First-principles data

Within r2SCAN+rVV10, the TiSi2(111) (Fddd)/tetragonal MgSb2O6(100) interface (remark: this method failed a lab check: work of separation) is found to have a work of interfacial separation of 2.49 J/m2. tetragonal CuAlOSe in P4/nmm was studied in HSE06, where its calculated E_gap equals 0.0 eV.